Computed values

compound; space group; theory; result
CsHgTaCl6; P312; r2SCAN+rVV10; occupied Cl 3p band center relative to the valence band maximum -3.01 eV
GaMo4Te4Se4; F-43m; DFT (r2SCAN); "occupied Te 5s band center relative to the valence band maximum -11.34 eV; number of electrons in occupied 5p states per Te atom 4.2; occupied Te 5p band center relative to the valence band maximum -2.85 eV; number of electrons in occupied 4p states per Se atom 4.2; occupied Se 4p band center relative to the valence band maximum -3.46 eV"